Ca₂RuZn₆ in P3̄m1 by r2SCAN -> Im ε_inter at ħω = 0.5 eV 83, Im ε_inter at ħω = 0.75 eV 59, Im ε_inter at ħω = 1 eV 47, Im ε_inter at ħω = 1.25 eV 34, Im ε_inter at ħω = 1.5 eV 30, Im ε_inter at ħω = 2 eV 22
PdCu2Al3 in P4/mmm, -1.6% biaxial strain in the (001) plane by r2SCAN (remark: doubtful) -> E_strain 0.718 meV atom⁻¹